Simulation summary

r2SCAN+SOC gives hole carriers in TmRbS₂ in R3̄m, No. 166 a Seebeck coefficient (1e+18 cm⁻³ doping, 600 K) of 632 μV K⁻¹, a Seebeck coefficient (1e+19 cm⁻³ doping, 600 K) of 435 μV K⁻¹, a Seebeck coefficient (1e+20 cm⁻³ doping, 600 K) of 248 μV K⁻¹ and a Seebeck coefficient (1e+21 cm⁻³ doping, 600 K) of 98 μV K⁻¹. r2SCAN+SOC gives hole carriers in AlGa₂La₃O₉ in P3̄m1, No. 164 a Seebeck coefficient (1e+18 cm⁻³ doping, 600 K) of 849 μV K⁻¹, a Seebeck coefficient (1e+19 cm⁻³ doping, 600 K) of 651 μV K⁻¹, a Seebeck coefficient (1e+20 cm⁻³ doping, 600 K) of 453 μV K⁻¹ and a Seebeck coefficient (1e+21 cm⁻³ doping, 600 K) of 259 μV K⁻¹. HSE06+SOC predicts that electrons in Ba3TeS2 in P-3m1 has a Seebeck coefficient (1e+18 cm⁻³ doping, 600 K) of -586 μV K⁻¹, a Seebeck coefficient (1e+19 cm⁻³ doping, 600 K) of -389 μV K⁻¹, a Seebeck coefficient (1e+20 cm⁻³ doping, 600 K) of -200 μV K⁻¹ and a Seebeck coefficient (1e+21 cm⁻³ doping, 600 K) of -58 μV K⁻¹. HSE06+SOC gives electrons in RbSc(SO4)2 in P-3m1 a Seebeck coefficient (1e+18 cm⁻³ doping, 600 K) of -645 μV K⁻¹, a Seebeck coefficient (1e+19 cm⁻³ doping, 600 K) of -447 μV K⁻¹, a Seebeck coefficient (1e+20 cm⁻³ doping, 600 K) of -252 μV K⁻¹ and a Seebeck coefficient (1e+21 cm⁻³ doping, 600 K) of -94 μV K⁻¹. HSE06+SOC gives n-type conduction in InNaO₂ in R3̄m, No. 166 a Seebeck coefficient (1e+18 cm⁻³ doping, 600 K) of -431 μV K⁻¹, a Seebeck coefficient (1e+19 cm⁻³ doping, 600 K) of -239 μV K⁻¹ and a Seebeck coefficient (1e+20 cm⁻³ doping, 600 K) of -84 μV K⁻¹. HSE06+SOC predicts that hole carriers in Al₂BaSe₄ in Cccm, No. 66 has a Seebeck coefficient (1e+18 cm⁻³ doping, 600 K) of 661 μV K⁻¹, a Seebeck coefficient (1e+19 cm⁻³ doping, 600 K) of 464 μV K⁻¹, a Seebeck coefficient (1e+20 cm⁻³ doping, 600 K) of 272 μV K⁻¹ and a Seebeck coefficient (1e+21 cm⁻³ doping, 600 K) of 104 μV K⁻¹. r2SCAN+U+SOC gives n-type conduction in NiSrO₃ in P6₃mc, No. 186 a Seebeck coefficient (1e+18 cm⁻³ doping, 600 K) of -801 μV K⁻¹, a Seebeck coefficient (1e+19 cm⁻³ doping, 600 K) of -602 μV K⁻¹, a Seebeck coefficient (1e+20 cm⁻³ doping, 600 K) of -404 μV K⁻¹ and a Seebeck coefficient (1e+21 cm⁻³ doping, 600 K) of -210 μV K⁻¹. r2SCAN+SOC predicts that hole carriers in Sn₂CaO₄ in Imma, No. 74 has a Seebeck coefficient (1e+18 cm⁻³ doping, 600 K) of 648 μV K⁻¹, a Seebeck coefficient (1e+19 cm⁻³ doping, 600 K) of 450 μV K⁻¹, a Seebeck coefficient (1e+20 cm⁻³ doping, 600 K) of 258 μV K⁻¹ and a Seebeck coefficient (1e+21 cm⁻³ doping, 600 K) of 100 μV K⁻¹. HSE06+SOC gives holes in Sr2GeTe2S2 in P21/m a Seebeck coefficient (1e+18 cm⁻³ doping, 600 K) of 498 μV K⁻¹, a Seebeck coefficient (1e+19 cm⁻³ doping, 600 K) of 303 μV K⁻¹ and a Seebeck coefficient (1e+20 cm⁻³ doping, 600 K) of 134 μV K⁻¹. r2SCAN+SOC gives n-type conduction in AlZnAgF₆ in P3̄1c, No. 163 a Seebeck coefficient (1e+18 cm⁻³ doping, 600 K) of -502 μV K⁻¹, a Seebeck coefficient (1e+19 cm⁻³ doping, 600 K) of -306 μV K⁻¹ and a Seebeck coefficient (1e+20 cm⁻³ doping, 600 K) of -133 μV K⁻¹. r2SCAN+SOC gives n-type conduction in K₂O₂ in Cmce, No. 64 a Seebeck coefficient (1e+18 cm⁻³ doping, 600 K) of -665 μV K⁻¹, a Seebeck coefficient (1e+19 cm⁻³ doping, 600 K) of -467 μV K⁻¹, a Seebeck coefficient (1e+20 cm⁻³ doping, 600 K) of -273 μV K⁻¹ and a Seebeck coefficient (1e+21 cm⁻³ doping, 600 K) of -105 μV K⁻¹. HSE06+SOC gives n-type conduction in Mo₄SrBa₃O₁₆ in P1, No. 1 a Seebeck coefficient (1e+18 cm⁻³ doping, 600 K) of -730 μV K⁻¹, a Seebeck coefficient (1e+19 cm⁻³ doping, 600 K) of -531 μV K⁻¹, a Seebeck coefficient (1e+20 cm⁻³ doping, 600 K) of -334 μV K⁻¹ and a Seebeck coefficient (1e+21 cm⁻³ doping, 600 K) of -147 μV K⁻¹. r2SCAN+SOC predicts that hole carriers in IrScSi in Pnma, No. 62 (remark: The undoped crystal's own electrons and holes change the coefficient by 10 μV/K or more up to 10²¹ per cm³ at 300 K, up to 10²¹ at 600 K and up to 10²¹ at 900 K, and the second set's often at heavier doping and lower temperature too. Those values, of which some even have their sign reversed, hang on the overlap, and on giving electrons and holes the same relaxation time. HSE06 gives these bands no gap) has a Seebeck coefficient (1e+18 cm⁻³ doping, 600 K) of -10 μV K⁻¹, a Seebeck coefficient (1e+19 cm⁻³ doping, 600 K) of -10 μV K⁻¹, a Seebeck coefficient (1e+20 cm⁻³ doping, 600 K) of -9 μV K⁻¹ and a Seebeck coefficient (1e+21 cm⁻³ doping, 600 K) of 0 μV K⁻¹. HSE06+SOC predicts that hole carriers in Ba₃P₁₄ in P2₁/c, No. 14 has a Seebeck coefficient (1e+18 cm⁻³ doping, 600 K) of 710 μV K⁻¹, a Seebeck coefficient (1e+19 cm⁻³ doping, 600 K) of 512 μV K⁻¹, a Seebeck coefficient (1e+20 cm⁻³ doping, 600 K) of 315 μV K⁻¹ and a Seebeck coefficient (1e+21 cm⁻³ doping, 600 K) of 131 μV K⁻¹. r2SCAN+SOC gives n-type conduction in NaBS₂ in R3̄c, No. 167 a Seebeck coefficient (1e+18 cm⁻³ doping, 600 K) of -762 μV K⁻¹, a Seebeck coefficient (1e+19 cm⁻³ doping, 600 K) of -564 μV K⁻¹, a Seebeck coefficient (1e+20 cm⁻³ doping, 600 K) of -365 μV K⁻¹ and a Seebeck coefficient (1e+21 cm⁻³ doping, 600 K) of -162 μV K⁻¹. HSE06+SOC gives n-type conduction in ScKF₄ in C2/m, No. 12 a Seebeck coefficient (1e+18 cm⁻³ doping, 600 K) of -701 μV K⁻¹, a Seebeck coefficient (1e+19 cm⁻³ doping, 600 K) of -502 μV K⁻¹, a Seebeck coefficient (1e+20 cm⁻³ doping, 600 K) of -302 μV K⁻¹ and a Seebeck coefficient (1e+21 cm⁻³ doping, 600 K) of -94 μV K⁻¹. r2SCAN+SOC gives electrons in ZrW2O8 in P213 a Seebeck coefficient (1e+18 cm⁻³ doping, 600 K) of -761 μV K⁻¹, a Seebeck coefficient (1e+19 cm⁻³ doping, 600 K) of -562 μV K⁻¹, a Seebeck coefficient (1e+20 cm⁻³ doping, 600 K) of -363 μV K⁻¹ and a Seebeck coefficient (1e+21 cm⁻³ doping, 600 K) of -157 μV K⁻¹. HSE06+SOC gives electrons in ZrS2 in R-3m a Seebeck coefficient (1e+18 cm⁻³ doping, 600 K) of -659 μV K⁻¹, a Seebeck coefficient (1e+19 cm⁻³ doping, 600 K) of -461 μV K⁻¹, a Seebeck coefficient (1e+20 cm⁻³ doping, 600 K) of -267 μV K⁻¹ and a Seebeck coefficient (1e+21 cm⁻³ doping, 600 K) of -102 μV K⁻¹. r2SCAN+SOC predicts that electrons in ZrPdGe in Pnma (remark: The undoped crystal's own electrons and holes change the coefficient by 10 μV/K or more up to 10²⁰ per cm³ at 300 K, up to 10²¹ at 600 K and up to 10²¹ at 900 K, and the second set's often at heavier doping and lower temperature too. Those values hang on the overlap, and on giving electrons and holes the same relaxation time. HSE06 gives these bands no gap) has a Seebeck coefficient (1e+18 cm⁻³ doping, 600 K) of -21 μV K⁻¹, a Seebeck coefficient (1e+19 cm⁻³ doping, 600 K) of -23 μV K⁻¹, a Seebeck coefficient (1e+20 cm⁻³ doping, 600 K) of -37 μV K⁻¹ and a Seebeck coefficient (1e+21 cm⁻³ doping, 600 K) of -74 μV K⁻¹. r2SCAN+SOC gives n-type conduction in AlInZnTe₃Se in P1, No. 1 a Seebeck coefficient (1e+18 cm⁻³ doping, 600 K) of -545 μV K⁻¹, a Seebeck coefficient (1e+19 cm⁻³ doping, 600 K) of -351 μV K⁻¹, a Seebeck coefficient (1e+20 cm⁻³ doping, 600 K) of -183 μV K⁻¹ and a Seebeck coefficient (1e+21 cm⁻³ doping, 600 K) of -67 μV K⁻¹. r2SCAN+SOC predicts that n-type conduction in AlGaInSb₃ in Imm2, No. 44 (remark: The undoped crystal's own electrons and holes change the coefficient by 10 μV/K or more up to 10¹⁸ per cm³ at 900 K, and the second set's often at heavier doping and lower temperature too. Those values hang on the gap, and on giving electrons and holes the same relaxation time. r2SCAN usually makes a gap too narrow. HSE06 gives these bands a gap of 0.72 eV) has a Seebeck coefficient (1e+18 cm⁻³ doping, 600 K) of -354 μV K⁻¹, a Seebeck coefficient (1e+19 cm⁻³ doping, 600 K) of -244 μV K⁻¹ and a Seebeck coefficient (1e+20 cm⁻³ doping, 600 K) of -152 μV K⁻¹. HSE06+SOC predicts that n-type conduction in TaAg₃Te₄ in P4̄3m, No. 215 has a Seebeck coefficient (1e+18 cm⁻³ doping, 600 K) of -696 μV K⁻¹, a Seebeck coefficient (1e+19 cm⁻³ doping, 600 K) of -498 μV K⁻¹, a Seebeck coefficient (1e+20 cm⁻³ doping, 600 K) of -301 μV K⁻¹ and a Seebeck coefficient (1e+21 cm⁻³ doping, 600 K) of -112 μV K⁻¹. HSE06+SOC gives holes in Ca3P3N7 in P2/c a Seebeck coefficient (1e+18 cm⁻³ doping, 600 K) of 721 μV K⁻¹, a Seebeck coefficient (1e+19 cm⁻³ doping, 600 K) of 523 μV K⁻¹, a Seebeck coefficient (1e+20 cm⁻³ doping, 600 K) of 325 μV K⁻¹ and a Seebeck coefficient (1e+21 cm⁻³ doping, 600 K) of 133 μV K⁻¹. r2SCAN+SOC gives holes in MgZn2BeO4 in I-42m a Seebeck coefficient (1e+18 cm⁻³ doping, 600 K) of 768 μV K⁻¹, a Seebeck coefficient (1e+19 cm⁻³ doping, 600 K) of 570 μV K⁻¹, a Seebeck coefficient (1e+20 cm⁻³ doping, 600 K) of 374 μV K⁻¹ and a Seebeck coefficient (1e+21 cm⁻³ doping, 600 K) of 196 μV K⁻¹. r2SCAN+SOC predicts that hole carriers in SnHgTl₂Se₄ in I4̄2m, No. 121 (remark: The undoped crystal's own electrons and holes change the coefficient by 10 μV/K or more up to 10¹⁹ per cm³ at 900 K, and the second set's often at heavier doping and lower temperature too. Those values hang on the gap, and on giving electrons and holes the same relaxation time. r2SCAN usually makes a gap too narrow. HSE06 gives these bands a gap of 0.91 eV) has a Seebeck coefficient (1e+18 cm⁻³ doping, 600 K) of 508 μV K⁻¹, a Seebeck coefficient (1e+19 cm⁻³ doping, 600 K) of 314 μV K⁻¹, a Seebeck coefficient (1e+20 cm⁻³ doping, 600 K) of 136 μV K⁻¹ and a Seebeck coefficient (1e+21 cm⁻³ doping, 600 K) of 35 μV K⁻¹. HSE06+SOC gives hole carriers in 2H-GaS a Seebeck coefficient (1e+18 cm⁻³ doping, 600 K) of 579 μV K⁻¹, a Seebeck coefficient (1e+19 cm⁻³ doping, 600 K) of 382 μV K⁻¹ and a Seebeck coefficient (1e+20 cm⁻³ doping, 600 K) of 190 μV K⁻¹. r2SCAN+SOC predicts that hole carriers in Ba₂P₂S₆ in P2₁/c, No. 14 has a Seebeck coefficient (1e+18 cm⁻³ doping, 600 K) of 762 μV K⁻¹, a Seebeck coefficient (1e+19 cm⁻³ doping, 600 K) of 564 μV K⁻¹, a Seebeck coefficient (1e+20 cm⁻³ doping, 600 K) of 367 μV K⁻¹ and a Seebeck coefficient (1e+21 cm⁻³ doping, 600 K) of 176 μV K⁻¹. HSE06+SOC predicts that n-type conduction in LuTlTe₂ in R3̄m, No. 166 has a Seebeck coefficient (1e+18 cm⁻³ doping, 600 K) of -667 μV K⁻¹, a Seebeck coefficient (1e+19 cm⁻³ doping, 600 K) of -470 μV K⁻¹, a Seebeck coefficient (1e+20 cm⁻³ doping, 600 K) of -275 μV K⁻¹ and a Seebeck coefficient (1e+21 cm⁻³ doping, 600 K) of -103 μV K⁻¹. r2SCAN+SOC gives holes in LaBi5O9 in Cm a Seebeck coefficient (1e+18 cm⁻³ doping, 600 K) of 723 μV K⁻¹, a Seebeck coefficient (1e+19 cm⁻³ doping, 600 K) of 525 μV K⁻¹, a Seebeck coefficient (1e+20 cm⁻³ doping, 600 K) of 325 μV K⁻¹ and a Seebeck coefficient (1e+21 cm⁻³ doping, 600 K) of 111 μV K⁻¹. HSE06+SOC gives hole carriers in C₁₈H₁₅AgN₄O₄ in P1̄, No. 2 (remark: The holes are so heavy that they may hop rather than move in bands, which the calculation assumes) a Seebeck coefficient (1e+18 cm⁻³ doping, 600 K) of 719 μV K⁻¹, a Seebeck coefficient (1e+19 cm⁻³ doping, 600 K) of 521 μV K⁻¹, a Seebeck coefficient (1e+20 cm⁻³ doping, 600 K) of 322 μV K⁻¹ and a Seebeck coefficient (1e+21 cm⁻³ doping, 600 K) of 111 μV K⁻¹. r2SCAN+SOC predicts that holes in orthorhombic BaF2 in Pnma (remark: The holes are so heavy that they may hop rather than move in bands, which the calculation assumes) has a Seebeck coefficient (1e+18 cm⁻³ doping, 600 K) of 858 μV K⁻¹, a Seebeck coefficient (1e+19 cm⁻³ doping, 600 K) of 660 μV K⁻¹, a Seebeck coefficient (1e+20 cm⁻³ doping, 600 K) of 462 μV K⁻¹ and a Seebeck coefficient (1e+21 cm⁻³ doping, 600 K) of 266 μV K⁻¹. HSE06+SOC predicts that hole carriers in Ti₃Zn₂O₈ in C2/m, No. 12 has a Seebeck coefficient (1e+18 cm⁻³ doping, 600 K) of 769 μV K⁻¹, a Seebeck coefficient (1e+19 cm⁻³ doping, 600 K) of 570 μV K⁻¹, a Seebeck coefficient (1e+20 cm⁻³ doping, 600 K) of 373 μV K⁻¹ and a Seebeck coefficient (1e+21 cm⁻³ doping, 600 K) of 182 μV K⁻¹.